Computed values

Compound & Symmetry & Functional & Result \\
\hline
Ta5Ni2 & I4/mmm & r²SCAN+rVV10 & unit cell volume 220.4 Å³; number of atoms in the cell 14 \\
cubic GeZr & F-43m, #216 & OFR2 & unit cell volume 223.3 Å³; number of formula units Z 4 \\